Computed values

Y2Zn7Al in P-4m2
functional: DFT-r2SCAN
elastic constant C11: 122 GPa
elastic constant C12: 57.4 GPa
elastic constant C13: 75.1 GPa
elastic constant C33: 114 GPa
elastic constant C44: 52.1 GPa
elastic constant C66: 45.1 GPa